First-principles data

[AMSET (on r2SCAN's bands)] AsMg₂P₃Si₂ (space group C2): electron mobility (μ_e) of the cell's absorber = 395.0 cm² V⁻¹ s⁻¹, hole mobility in the cell = 231.5 cm² V⁻¹ s⁻¹
[AMSET (on r2SCAN's bands)] As₄Ge₂MgZn (space group I4̄), light: sun, lifetime: 1, gap: HSE06, bands: semilocal: electron mobility (μ_e) of the cell's absorber = 4401.0 cm² V⁻¹ s⁻¹, hole mobility in the cell = 438.4 cm² V⁻¹ s⁻¹
[AMSET (on r2SCAN's bands)] chalcopyrite InAlAs2 (space group I-42d), light: sun, lifetime: 1, gap: HSE06, bands: semilocal: electron mobility (μ_e) of the cell's absorber = 2089.5 cm² V⁻¹ s⁻¹, hole mobility in the cell = 125.7 cm² V⁻¹ s⁻¹
[AMSET (on r2SCAN's bands)] Te₃ThTl₂ (space group C2/m): electron mobility (μ_e) of the cell's absorber = 7.1 cm² V⁻¹ s⁻¹, hole mobility in the cell = 43.3 cm² V⁻¹ s⁻¹